Ti8CN4 (space group R-3m), Mn substituting for Ti (3-fold site), 1 in 16; DFT (PBEsol); electronic density of states near the Fermi level (within about 0.4 eV) 0.566 states/eV per atom; electron spin polarization in an energy window around EF -0.51 %; M_tot per cell 2.054 μB; maximum spin magnetic moment on a single atom 2.072 μB
MoSi7C8 (space group I-4m2); DFT (r2SCAN); electronic density of states near the Fermi level (within about 0.4 eV) 0.072 states/eV per atom; electron spin polarization in an energy window around EF 52.73 %; maximum spin magnetic moment on a single atom 1.105 μB
MnNi2Al3 (space group P4/mmm); DFT (r2SCAN); electronic density of states near the Fermi level (within about 0.4 eV) 0.446 states/eV per atom; maximum spin magnetic moment on a single atom 3.110 μB
SrCa3Rh6Zn2 (space group R3m); rev-vdW-DF2; electronic density of states near the Fermi level (within about 0.4 eV) 0.874 states/eV per atom
L12 Pt3Al, Ti_Pt center, 16.7% Ti; DFT (r2SCAN); electronic density of states near the Fermi level (within about 0.4 eV) 0.715 states/eV per atom
HfNbSn2S8 (space group P3m1), Sb_Sn center (site 2 of 2), 1 in 6; DFT (PBEsol); electronic density of states near the Fermi level (within about 0.4 eV) 0.261 states/eV per atom
NbMoN2 (space group P6_3/mmc); DFT (PBEsol); electronic density of states near the Fermi level (within about 0.4 eV) 0.286 states/eV per atom
Ca2Sc3O6 (space group C2/m); DFT (LDA); electronic density of states near the Fermi level (within about 0.4 eV) 0.257 states/eV per atom
Hf5Si3 (space group P63/mcm), Au substituting for Hf (8-fold site), 1 in 20; DFT (r2SCAN); electronic density of states near the Fermi level (within about 0.4 eV) 0.485 states/eV per atom
NbW3Mo6 (space group Amm2); DFT (PBEsol) (remark: doubtful: it relaxed to a cell whose proportions differ from the given one's by over 8%); electronic density of states near the Fermi level (within about 0.4 eV) 0.529 states/eV per atom; GH 130.2 GPa; Hill Young's modulus EH 338.7 GPa; highest Γ-point phonon frequency of the simulation cell 270.4 1/cm; energy of mixing ΔE_mix (reference states: W2Mo3 and Nb2Mo3, both in space group I4/mmm) -10.16 meV per atom; VRH Poisson's ratio 0.301
Ti4VC2N3 (space group R3m), As substituting for N (site 3 of 3), 1 in 12; DFT (PBEsol); electronic density of states near the Fermi level (within about 0.4 eV) 0.371 states/eV per atom
In2GaTe3 (space group C2/m); DFT (LDA); electronic density of states near the Fermi level (within about 0.4 eV) 0.431 states/eV per atom
AlB2-type TiB2 (space group P6/mmm), La substituting for Ti, 1 in 8; hybrid DFT (HSE06); electronic density of states near the Fermi level (within about 0.4 eV) 0.120 states/eV per atom
SrMg2PtIn (space group I4mm), Ag_In center, 1 in 5; DFT (PBEsol); electronic density of states near the Fermi level (within about 0.4 eV) 0.504 states/eV per atom
W5CrN6 (space group P3m1), V_W (q = 0) center (site 5 of 5), 48-atom cell; DFT (PBEsol); electronic density of states near the Fermi level (within about 0.4 eV) 0.604 states/eV per atom; electron spin polarization in an energy window around EF 6.20 %; maximum spin magnetic moment on a single atom 1.346 μB
Ge3Sc2Se3Te3 (space group R3m), at 4 GPa; TM; electronic density of states near the Fermi level (within about 0.4 eV) 0.236 states/eV per atom